r²SCAN predicts that orthorhombic MgTa (Cmme, orthorhombic) has a cell volume V of 468.2 Å³ and a number of atoms in the cell of 24.

HSE predicts that orthorhombic CaScO₂(NO₂) (Cmm2, orthorhombic) has a cell volume V of 184.9 Å³ and a number of formula units Z of 2.

MACE-MPA-0 (machine-learned potential) predicts that Ca2TiRuO6 (P4/mmm) has a cell volume V of 119.5 Å³ and a number of atoms in the cell of 10.

r2SCAN+rVV10 gives BaAg2SiS4 (I-42m) a cell volume V of 361.9 Å³ and a number of atoms in the cell of 16.

HSE predicts that orthorhombic Cd₃BeTe₄ (Pmn2₁, orthorhombic) has a cell volume V of 504.3 Å³, a number of atoms in the cell of 16 and a volume per atom of 31.52 Å³.

GGA-PBEsol gives zinc-blende HgSe (F-43m) a cell volume V (8 atoms) of 230.7 Å³.

GGA-PBE gives trigonal MgZnO₂ (P3m1, trigonal) a cell volume V of 48.99 Å³, a number of formula units Z of 1 and a volume per atom of 12.25 Å³.

r2SCAN+U predicts that Fr2NiPdF6 (P4/mmm) has a cell volume V (10 atoms) of 162.3 Å³.

SevenNet-l3i5 (machine-learned potential) predicts that tetragonal Cs₂CuPBr₆ (P4/mmm, tetragonal) has a cell volume V (Z = 1) of 311.7 Å³.

vdW-DF2 gives trigonal CaNi₂AgZn₂ (P3̄m1, trigonal) a cell volume V of 110.4 Å³, a number of atoms in the cell of 6 and a volume per atom of 18.41 Å³.

r²SCAN gives trigonal ReW₂O₉ (P3̄m1, trigonal) a cell volume V of 163.7 Å³ and a number of atoms in the cell of 12.

r²SCAN predicts that orthorhombic VBC (Cmcm, orthorhombic) has a cell volume V of 97.20 Å³ and a number of formula units Z of 4.

r²SCAN predicts that double perovskite Ca₂FeOsO₆ has a cell volume V of 229.1 Å³ and a number of atoms in the cell of 20.

r2SCAN+D3(BJ)-ATM predicts that delta-GaSe (P63mc) has a cell volume V (Z = 8) of 396.1 Å³.

GGA-PBEsol predicts that monoclinic Lu₂Bi₄O₉ (C2/m, monoclinic) has a cell volume V of 450.0 Å³ and a number of formula units Z of 2.

PBE0 predicts that tetragonal Zr₈Si₇O₂₈(AsO₄) (I4̄, tetragonal) has a cell volume V (96 atoms) of 952.3 Å³.

HSE predicts that LiCdInSe3 (P1) has a cell volume V of 163.0 Å³ and a number of formula units Z of 1.

r²SCAN predicts that tetragonal CaTe₂ (I4/mcm, tetragonal) has a cell volume V (12 atoms) of 379.8 Å³ and a volume per atom of 31.65 Å³.

r2SCAN+D3(BJ) gives trigonal AlB₂N₂P (P3m1, trigonal) a cell volume V of 124.0 Å³, a number of formula units Z of 2 and a volume per atom of 10.33 Å³.

r²SCAN gives tetragonal LaRh₂In₂ (P4/nmm, tetragonal) a cell volume V of 221.1 Å³ and a number of atoms in the cell of 10.

GGA-PBEsol predicts that hexagonal Y₃FeAl₅ (P6̄2m, hexagonal) (remark: not the ground state) has a cell volume V (9 atoms) of 177.1 Å³ and a volume per atom of 19.67 Å³.

HSE gives tetragonal Ti₃Sn (P4/mmm, tetragonal) a cell volume V (Z = 1) of 71.26 Å³.

SevenNet-0 (machine-learned potential) gives hexagonal Ta₂VN₃ (P6̄, hexagonal) a cell volume V (Z = 1) of 66.04 Å³.

r²SCAN predicts that monoclinic FrSO₃F (P2₁/c, monoclinic) has a cell volume V of 475.7 Å³, a number of atoms in the cell of 24 and a volume per atom of 19.82 Å³.